We ran r2SCAN meta-GGA on CdSbS2Br (space group No. 12) ([100] axis strained uniaxially by +1.5%) and found that its static εr is 34.5.
When Pb2HgO2F2 (space group C2/m) is calculated with r2SCAN+rVV10, the static εr is 27.0.